Calculations on CaIrSn (P4/nmm) with r²SCAN+rVV10 yield an ω<sub>p</sub> of 3.39 eV, a v<sub>F</sub>,rms of 4.67 ×10⁵ m/s, a product of electrical resistivity ρ and carrier mean free path λ of 20.4 ×10⁻¹⁶ Ω m², a plasma frequency along the direction where it is lowest of 2.90 eV, a ħω_p (max) of 3.61 eV and a figure of merit ρλ along the optimal transport axis of 17.9 ×10⁻¹⁶ Ω m².

With r2SCAN, we obtain for Co<sub>3</sub>Al<sub>2</sub>B<sub>2</sub>(010) surface (Cmmm) (Al termination above Co) a WF of 3.5 eV.

With PET-OMat-S (machine-learned potential), we obtain for Pt<sub>2</sub>Pd<sub>2</sub>CoNi<sub>3</sub> (C2/m) an atomic volume of 13 Å^3/atom.

Calculations on a film of Pd(001) on Nb<sub>2</sub>O<sub>5</sub>(111) (B-type pentoxide type) with r²SCAN+rVV10 yield a vertical distance across the interface of 1.69 Å.